Computed values

Formula  Symmetry  Method  Adsorption energy of CH3 by r2SCAN [eV]
BaPd$_{2}$Se$_{4}$  P2$_{1}$/m  r2SCAN  1.25